DFT results

Compound; Symmetry; Case; measured; Functional; Remark; Result
FeCeGe₃; I4mm, No. 107; -; -; r2SCAN meta-GGA; -; "√⟨u²⟩ per Cartesian component for Ce at 298 K 0.083 angstrom; √⟨u²⟩ per Cartesian component for Fe at 298 K 0.071 angstrom; √⟨u²⟩ per Cartesian component for Ge at 298 K 0.088 angstrom"
GdHF₁₀B₂; P2₁/m, No. 11; -; -; r2SCAN meta-GGA; -; "number of electrons in occupied 1s states per H atom 0.3; occupied H 1s band centre relative to the VBM -5.79 eV; number of electrons in occupied 2p states per F atom 5.5; occupied F 2p band centre relative to the VBM -2.11 eV"
SnZrO₃; R-3, No. 148; -; -; HSE06+D3; -; volume 16.6 Å³ per atom
polar orthorhombic hafnium(IV) oxide; Pca2₁, No. 29; Ti–Sc defect pair (Ti_Hf–Sc_Hf); -; r2SCAN meta-GGA; "some electrons of Sc_Hf–Ti_Hf(-6) may be the host's own; Sc_Hf–Ti_Hf(-6) may not be converged"; (-6/-3) CTL above the VBM 5.14 eV
InFeLa₃S₇; P6₃, No. 173; -; -; r2SCAN meta-GGA; -; specific heat at constant volume at 298 K 0.343 J/g·K
MnAl2Cl8; C2/c; -; -; r2SCAN+U+rVV10; -; "energy above the convex hull 19 meV atom⁻¹; D_calc 2.32 g/cc"
CaZrTi2O7; C2; -; CaZrTi2O7 (zirconolite, C2/c): formation enthalpy -3713.8 kJ/mol (298.15 K, oxide melt solution calorimetry); GGA-PBEsol; -; formation energy from the elements -3.23 eV per atom
Tl₃ClBr₂; Immm, No. 71; -; -; BEEF-vdW; -; formation energy from the elements -1.12 eV per atom
HoSe₂; P4/nmm, No. 129; holes in the valence band; -; r2SCAN+SOC; The undoped crystal's own electrons and holes change the coefficient by 10 μV/K or more up to 10²⁰ per cm³ at 300 K, up to 10²¹ at 600 K and up to 10²¹ at 900 K, and the second set's often at heavier doping and lower temperature too. Those values hang on the overlap, and on giving electrons and holes the same relaxation time. r2SCAN can close a real gap; "Seebeck coefficient at 300 K and a carrier concentration of 1e+18 cm⁻³ 0 uV/K; Seebeck coefficient at 300 K and a carrier concentration of 1e+19 cm⁻³ 0 uV/K; Seebeck coefficient at 300 K and a carrier concentration of 1e+20 cm⁻³ 1 uV/K; Seebeck coefficient at 300 K and a carrier concentration of 1e+21 cm⁻³ -1 uV/K"
Cu₃Y₃Sb₄; I-43d, No. 220; evaluated at temperature T = 300 K; -; r2SCAN meta-GGA; -; "100 × F_cubic/F_harmonic at classical thermal displacements 18; four-phonon scattering as a percentage of all scattering of heat-carrying phonons 6; coherences' conductivity κC as a percentage of total lattice thermal conductivity 9"
Sn₃Ga₂Ca₃O₁₂; I-42d, No. 122; -; -; r2SCAN meta-GGA; -; "D_calc 5.23 g/cc; cohesive energy 5.19 eV per atom"
C6H10O3; P-1; -; -; r2SCAN+rVV10; -; "hole effective mass at 8 degrees from the crystallographic a direction 1.6 m0; hole effective mass at 8° from the normal to the ac plane 3.9 m0; valence-band hole effective mass at an angle of 5° to c 12 m0"